Calculated properties

| Compound | Space group | Theory | Average volume per atom [Å³ per atom] |
|---|---|---|---|
| Mg3Al | Pm-3m | r²SCAN | 20.6 |